DFT results

* TiLiNaTeO6 (R3, no. 146): DFT (PBEsol) volume of the unit cell (hexagonal axes) 356.8 Å³, number of formula units Z 3
* Hg2CdMgSeTe3 (Cm, no. 8): r²SCAN-L volume of the conventional unit cell 540.6 Å³, number of atoms in the cell 16, volume per atom 33.78 Å³